Computed values

## Sc₂Pt₄GaAl (101̄0) (space group P3̄m1), terminated by ScPt₂ over ScPt₂
r²SCAN results
WF: 4.06 eV

## La2Rh2Zn (space group C2/c)
r²SCAN results
remark: metallic, and in good metals electrons carry most of the heat
B/G: 3.74
longitudinal acoustic velocity: 3.75 km s⁻¹
shear wave velocity: 1.66 km s⁻¹
average sound velocity: 1.88 km s⁻¹
T_D: 199 K
minimum lattice thermal conductivity: 0.50 W m⁻¹ K⁻¹

## CoNi₂Ga₆ (space group P3̄m1)
r²SCAN results
worst-axis ρ_0λ: 10.5 ×10⁻¹⁶ Ω m²

## Nd₂MgGe₂ (space group P4/mbm)
r²SCAN results
n(Nd 5d) per atom summed over filled states: 2.3
band center ε_5d − E_F of occupied Nd states: -1.87 eV
n(Ge 4s) per atom summed over filled states: 1.4
band center ε_4s − E_F of occupied Ge states: -8.40 eV
n(Ge 4p) per atom summed over filled states: 3.1
band center ε_4p − E_F of occupied Ge states: -2.28 eV